Simulation summary

At the MACE-MPA-0 (machine-learned potential) level, AgBi3Se6 (P-1, #2) shows a conventional cell volume (10 atoms) of 285.1 Å³. At the r²SCAN+D3(BJ) level, Ge4S3Se4Te (P3m1, #156) shows a unit-cell volume of 266.8 Å³ and a number of formula units Z of 1. At the r²SCAN+rVV10 level, C16H14I2N2 (P2_1/c, #14) shows a cell volume of 788.8 Å³ and a number of formula units Z of 2. According to PET-OMat-S (machine-learned potential), BaZrN2 (I-42d, #122) has a unit cell volume (16 atoms) of 321.8 Å³. At the rigid-ion Morse (force field) level, tin dioxide (P6_3/mmc, #194) shows a unit cell volume of 347.7 Å³ and a number of atoms in the cell of 12. According to r²SCAN, Na2AgSiO4 (C2/c, #15) has a unit-cell volume of 428.2 Å³ and a number of formula units Z of 4. At the PBEsol level, Cu2ZnBr4 (P-42m, #111) shows a cell volume of 171.4 Å³, a number of formula units Z of 1 and a volume per atom of 24.49 Å³. According to r²SCAN+rVV10, Hg3TeBr6 (P1, #1) has a unit cell volume of 673.2 Å³, a number of formula units Z of 2 and a volume per atom of 33.66 Å³.